DFT results

Crystal; Symmetry; Functional; Result
CsHgFe2Cl8; C2, No. 5; r2SCAN; mean atomic spin moment of iron including its induced spin density 4.49 μ_B
K4IrO4; C2/m, No. 12; r2SCAN; mean atomic spin moment of iridium including its induced spin density 3 μ_B